| Crystal | Symmetry | Theory | Remark | Result |
|---|---|---|---|---|
| Pd3PtGeSi3 | Pm | r²SCAN+rVV10 | - | conventional cell volume 120.5 Å³; number of formula units Z 1; volume per atom 15.06 Å³ |
| C2H3P | Cmc2_1 | PET-OMat-S+D3(BJ) (machine-learned potential) | doubtful: it relaxed to a cell whose proportions differ from the given one's by over 8% | conventional cell volume 312.6 Å³; number of formula units Z 4; volume per atom 13.03 Å³ |
| MgCdSe2 | I-42d | MACE-MPA-0 (machine-learned potential) | - | conventional cell volume 457.2 Å³; number of formula units Z 4 |
| BaMgGe | P213 | PBEsol | - | conventional cell volume 372.0 Å³; number of formula units Z 4 |
| PdNiP | P-62m | r²SCAN+rVV10 | - | conventional cell volume 115.1 Å³; number of formula units Z 3; volume per atom 12.79 Å³ |
| MgLaB3O7 | Cmme | r²SCAN | - | conventional cell volume (48 atoms) 438.7 Å³ |
| GaPtHf | P-62c | r²SCAN | - | conventional cell volume (Z = 6) 309.6 Å³ |
| Mo2Ru3Ni | P-6m2 | PBEsol | - | conventional cell volume 81.70 Å³; number of formula units Z 1; volume per atom 13.62 Å³ |
| TiZrN2 | P4/mmm | PET-OMAD-S (machine-learned potential) | - | conventional cell volume 42.61 Å³; number of formula units Z 1 |
| LiTlO2 | P-4m2 | r²SCAN | - | conventional cell volume 51.80 Å³; number of formula units Z 1 |
| Ru2Ca2O7 | Ima2 | r²SCAN | - | conventional cell volume 533.3 Å³; number of atoms in the cell 44; volume per atom 12.12 Å³ |
| HfZrMn2Fe2P4 | C222 | r²SCAN+rVV10 | - | conventional cell volume (20 atoms) 253.7 Å³ |
| B2 MoW | Pm-3m | PBEsol | - | conventional cell volume (2 atoms) 31.07 Å³; volume per atom 15.54 Å³ |
| Rh4As4Se3S | Cm | r²SCAN+D3(BJ)-ATM | - | conventional cell volume 426.4 Å³; number of formula units Z 2 |
| Y5InSn2 | I4/mcm | r²SCAN | - | conventional cell volume (Z = 4) 928.6 Å³ |
| Co2Ag3F7 | P-1 | r²SCAN+U | - | conventional cell volume (Z = 1) 157.6 Å³ |
| Cu2BiLaO2Te2 | P4mm | PBEsol | - | conventional cell volume 154.8 Å³; number of formula units Z 1; volume per atom 19.35 Å³ |
| BiSr2I | R-3m | PBEsol | - | conventional cell volume (hexagonal axes) 473.5 Å³; number of formula units Z 3; volume per atom 39.46 Å³ |
| TiSb2 | I4/mcm | PBE | - | conventional cell volume (12 atoms) 262.7 Å³ |
| AlScN2 | P4/mmm | r²SCAN | - | conventional cell volume 40.23 Å³; number of formula units Z 1; volume per atom 10.06 Å³ |
| RbNiVS3 | P21/m | r²SCAN | - | conventional cell volume (Z = 2) 250.6 Å³ |
| Zn2Cd3SeTe4 | Cm | Stillinger-Weber (force field) | - | conventional cell volume (20 atoms) 607.2 Å³; volume per atom 30.36 Å³ |
| YPrCl6 | P-6 | r²SCAN+rVV10 | - | conventional cell volume 196.2 Å³; number of formula units Z 1; volume per atom 24.53 Å³ |
| PdF2 | I41/amd | PBE | - | conventional cell volume 188.0 Å³; number of atoms in the cell 12 |
| tetragonal ZrO2 | - | LDA | - | conventional cell volume (Z = 2) 64.60 Å³ |
| Al2Y | P6_3/mmc | r²SCAN | - | conventional cell volume 242.7 Å³; number of formula units Z 4 |
| Cu2MnCr2WSr3 | P-3m1 | r²SCAN | - | conventional cell volume 949.0 Å³; number of atoms in the cell 36; volume per atom 26.36 Å³ |
| GaMg5Mn2 | Pbam | r²SCAN+rVV10 | - | conventional cell volume (Z = 2) 299.7 Å³; volume per atom 18.73 Å³ |
| Al2NiIr2MnZr2 | P-4m2 | PET-OMat-S (machine-learned potential) | - | conventional cell volume (Z = 1) 121.7 Å³ |
| Au2PtPdSr8 | P2/m | r²SCAN | - | conventional cell volume (Z = 1) 479.8 Å³ |
| Zr2SrBaO6 | Imm2 | rSCAN | - | conventional cell volume 287.3 Å³; number of formula units Z 2; volume per atom 14.36 Å³ |
| Pt3MoSi2 | P4/mmm | r²SCAN-L | - | conventional cell volume 88.41 Å³; number of formula units Z 1 |